HSE gives Ba2UNiO6 [Fm-3m] a calculated band gap of 3.36 eV.
r²SCAN predicts that Sr3AlN3 [P6_3/m] has a constant-volume specific heat capacity at 298 K of 0.435 J g⁻¹ K⁻¹.
r²SCAN predicts that Mn2Sb3Te [Pm] has an enthalpy of formation of -0.18 eV/atom.
r²SCAN predicts that LaMgSi2 [I4_1/amd] has a resistivity temperature coefficient α at 300 K of 0.38 % per K, a 77 K resistivity of 3.6 micro-ohm cm, a 8 nm wire resistivity at 300 K along the best of three axes of 45 micro-ohm cm, a current-weighted electron mean free path at 300 K of 12 nm, a Drude lifetime τD at T = 300 K of 18 fs and a carrier thermal conductivity at 300 K according to the Wiedemann–Franz law of 26 W/m-K.
r2SCAN+rVV10 predicts that Mn2SnS6 [C2/m] (at 300 K) has a third-order force as a percentage of the second-order force for classical thermal displacements of 17, a Γ_4ph as a percentage of Γ_total for heat-carrying phonons of 4 and a coherences' conductivity κC as a percentage of total lattice thermal conductivity of 1.
r²SCAN gives RhSbTe [Pca21] a bulk/shear modulus ratio of 1.56, a longitudinal wave velocity of 4.89 km s⁻¹, a transverse sound velocity of 2.87 km s⁻¹, a mean sound velocity vm of 3.19 km s⁻¹, a Debye temp. of 337 K and a κL,min of 0.75 W/m-K.
r²SCAN predicts that Sc5RhPd2 [Pbam] has a bandwidth of hyperbolic dispersion of 0.00 eV and a ⟨ε2^inter⟩ (800–2500 nm) of 37.
PBE0 gives a defect pair of the O vacancy and Al incorporated on the Zr sublattice (V_O–Al_Zr) in monoclinic zirconium(IV) oxide an E(+2/+1) - E_VBM of 1.07 eV, an E(+1/0) - E_VBM of 4.61 eV and an E(0/-1) - E_VBM of 4.94 eV.